DFT results

Within r2SCAN+rVV10, trigonal BaTaNbS6 [P3, No. 143] is found to have an E_above_hull of 69 meV/atom, a crystal binding energy relative to isolated atoms of 5.35 eV per atom, a ρ of 4.57 g/cm^3 and a spin-orbit-corrected formation energy per atom of -1.376 eV per atom.
niobium on a cadmium selenide (10-10) substrate was studied in r²SCAN, where its energy per unit interface area equals 0.05 J/m^2.
Within r²SCAN, KRbIn2As2O [Cm] (+0.75% shear strain between [010] and [100]) is found to have a lowest zone-centre optic mode frequency (negative when imaginary) of 66.41 1/cm.
Within r²SCAN, tetragonal Rb2SrV4O12 [P4/nbm, No. 125] is found to have a shortest V–O bond length of 1.64 Å, a shortest Sr–O bond length of 2.60 Å and a shortest Rb–O bond length of 2.90 Å.
Ni2RhSn4 [R-3m] was studied in r²SCAN, where its imaginary dielectric function ε_2 (interband only) at 0.5 eV equals 45, its imaginary dielectric function ε_2 (interband only) at 0.75 eV equals 39, its imaginary dielectric function ε_2 (interband only) at 1 eV equals 21, its imaginary dielectric function ε_2 (interband only) at 1.25 eV equals 20, its imaginary dielectric function ε_2 (interband only) at 1.5 eV equals 16 and its imaginary dielectric function ε_2 (interband only) at 2 eV equals 18.
indium arsenide (110) on RbDyS2(10-14) was studied in r2SCAN+rVV10, where its interfacial work of separation equals 0.51 J/m^2, its shortest nearest-neighbor distance across the interface equals 2.65 Å and its interface dipole equals 1.22 eV.
Within r2SCAN with HSE06 band edges, tin-site manganese in stannite-type copper cadmium tin selenide (remark: further charges may be stable) is found to have a number of singly occupied orbitals in the 0 charge state of 3, a number of singly occupied orbitals in the -1 charge state of 4 and a number of singly occupied orbitals in the -2 charge state of 5.
Within vdW-DF-C09, tetragonal Ti2TaIr [P42/mmc, No. 131] is found to have a density of electronic states g(E) within roughly 0.2 eV on either side of the Fermi level of 1.053 states/eV per atom.